Computed values

monoclinic LiY2MoO6 [P2_1/c] was studied in r2SCAN+U, where its Mo–O nearest-neighbor distance equals 1.92 Å, its Li–O nearest-neighbor distance equals 2.09 Å and its Y–O nearest-neighbor distance equals 2.22 Å.
Within r2SCAN+rVV10, trigonal HfTe2(0001) on a rhombohedral Pt3Te4(0001) substrate is found to have a work of separation of 0.460 J m-2, a minimum interfacial distance of 3.81 Å and a contact potential difference (CPD) of 0.106 eV.